First-principles data

1. tetragonal La-Pd-Bi compound La$_{2}$Pd$_{2}$Bi (space group P4/mbm, No. 127): r²SCAN+rVV10 interband ε$_{2}$ at 3 eV 15, interband ε$_{2}$ at 5 eV 7.5